Computed values

We ran hybrid DFT (HSE06) on RaW(PO4)2 (space group C2/m) and found that its sizes of the largest moments within atomic spheres (W) is 0.91 μB.
We ran hybrid DFT (HSE06) on MnIn2SnO6 (space group R3) and found that its sizes of the largest moments within atomic spheres (Mn) is 4.21 μB.
When Mg30CoNbO32 (magnesium cobalt niobium oxide) (space group P4/mmm) is calculated with hybrid DFT (HSE06), the sizes of the largest moments within atomic spheres (Co) is 1.87 μB and the sizes of the largest moments within atomic spheres (Nb) is 0.97 μB.
When MgMn2F6 (magnesium manganese fluoride) (space group P42/mnm) is calculated with hybrid DFT (HSE06), the sizes of the largest moments within atomic spheres (Mn) is 4.27 μB.
We ran hybrid DFT (HSE06) on Na3Tl2US6 (sodium thallium uranium sulfide) (space group C2/m) and found that its sizes of the largest moments within atomic spheres (U) is 1.13 μB.
We ran hybrid DFT (HSE06) on CoPd2O6 (cobalt palladium oxide) (space group P-31m) and found that its sizes of the largest moments within atomic spheres (Co) is 1.07 μB.
When TlCu2SnF8 (space group P-1) is calculated with hybrid DFT (HSE06), the sizes of the largest moments within atomic spheres (Cu) is 0.43 μB.
We ran hybrid DFT (HSE06) on Li3Co(CO3)(PO4) (space group P21/m) and found that its sizes of the largest moments within atomic spheres (Co) is 2.61 μB.